Simulation summary

Au3Cu4Si (gold copper silicide) (P4/mmm, No. 123)
functional: DFT (PBEsol)
unit cell volume (8 atoms): 110.4 Å³

PbSnZnTe3 (lead tin zinc telluride) (I4mm, No. 107)
functional: MS-PBEl
unit cell volume (Z = 2): 362.6 Å³

CuScO2 (copper scandium oxide) (C2/m, No. 12)
functional: PET-MAD-S 1.6 (machine-learned potential)
unit cell volume (8 atoms): 101.6 Å³

Ti3Cu4Sn4 (Immm)
functional: DFT (r2SCAN)
unit cell volume: 386.3 Å³
number of atoms in the cell: 22

CaBAsO5 (P3121)
functional: DFT (r2SCAN)
unit cell volume (Z = 3): 277.6 Å³
volume per atom: 11.57 Å³

CaAg2O4 (I41/a)
functional: DFT (r2SCAN)
unit cell volume (Z = 4): 354.6 Å³

intermetallic Co2RuAl4 (R3m, No. 160)
functional: r2SCAN+rVV10
unit cell volume (hexagonal axes): 282.8 Å³
number of formula units Z: 3

Sr(AsF3)(AsF6)2 (P212121, No. 19)
functional: DFT (r2SCAN)
unit cell volume: 1247 Å³
number of formula units Z: 4

LaGdO2Br2 (P4mm, No. 99)
functional: r2SCAN+rVV10
unit cell volume (Z = 1): 123.7 Å³

RbCrSCl (P4/nmm, No. 129)
functional: r2SCAN+rVV10
unit cell volume (Z = 2): 204.2 Å³

Cu3Au-type AuAg3
functional: DFT (PBEsol)
unit cell volume: 66.76 Å³
number of formula units Z: 1

K2Au2NpSe4 (potassium gold neptunium selenide) (C2/m, No. 12)
functional: r2SCAN+rVV10
unit cell volume (Z = 2): 465.3 Å³
volume per atom: 25.85 Å³

TaNbTe8 (P422)
functional: DFT (PBEsol)
unit cell volume (10 atoms): 286.9 Å³
volume per atom: 28.69 Å³

SiPH6I (Cm, No. 8)
functional: r2SCAN+D4
unit cell volume: 302.9 Å³
number of atoms in the cell: 18

intermetallic SrPdPt3Ag (R3m, No. 160)
functional: hybrid DFT (HSE06)
unit cell volume (hexagonal axes, 18 atoms): 332.8 Å³

In3P2Sb (I-4m2)
functional: DFT (PBEsol)
unit cell volume: 336.6 Å³
number of atoms in the cell: 12